cubic Al<sub>3</sub>Na<sub>3</sub>Sb<sub>4</sub> in I-43d; r2SCAN; cell volume V 1018 Å³; number of atoms in the cell 40
wurtzite CdS in P6<sub>3</sub>mc; BLYP; volume of the conventional unit cell (Z = 2) 109.9 Å³
RhPdP in P4/nmm; r2SCAN; cell volume 86.34 Å³; number of formula units Z 2; volume per atom 14.39 Å³
orthorhombic Bi<sub>2</sub>O<sub>5</sub>Si in Cmc2<sub>1</sub>; MACE-MPA-0 (machine-learned potential); cell volume (32 atoms) 466.0 Å³; volume per atom 14.56 Å³
CoPd4Ni2Cu in P4mm; MACE-MPA-0 (machine-learned potential); volume of the conventional unit cell (8 atoms) 107.6 Å³; volume per atom 13.45 Å³
Sr2Pd4Al3 in Cmce; r2SCAN; unit cell volume (Z = 4) 697.7 Å³; volume per atom 19.38 Å³
B2 SbU; rVV10; unit cell volume (2 atoms) 53.94 Å³
trigonal Re<sub>2</sub>S<sub>3</sub>Te in P3m1; PBE+D3(BJ); volume of the unit cell 111.9 Å³; number of formula units Z 1; volume per atom 18.66 Å³
monoclinic In<sub>2</sub>Na<sub>2</sub>S<sub>3</sub>Te in C2; r2SCAN+rVV10; volume of the conventional unit cell 448.0 Å³; number of atoms in the cell 16; volume per atom 28.00 Å³
CrFeGe2 in Fm-3m; LDA; cell volume V (Z = 4) 191.6 Å³; volume per atom 11.98 Å³
monoclinic CdS<sub>3</sub>Se<sub>3</sub>Zn<sub>5</sub> in Cm; LDA; unit cell volume 503.6 Å³; number of atoms in the cell 24
TlSe-type InTe<sub>2</sub>Tl; LDA; cell volume V 485.4 Å³; number of formula units Z 4